{"formula": "rutile-type zinc fluoride", "xc": "PBEsol", "cell volume V [Å³]": 69.66, "number of atoms in the cell": 6}
{"formula": "Pd₄Rh₄TeZn₆", "sg": "P4mm, #99", "xc": "r²SCAN", "cell volume V [Å³]": 220.7, "number of atoms in the cell": 15, "volume per atom [Å³]": 14.71}